Calculated properties

Q: What does SCAN give for RuFe (Pm-3m) (remark: doubtful)?
A: The cell volume V (Z = 1) is 25.59 Å³.

Task: estimate the r²SCAN result for ZrAlGe2 (P4/mmm, No. 123).
Answer: unit cell volume (Z = 1) 70.52 Å³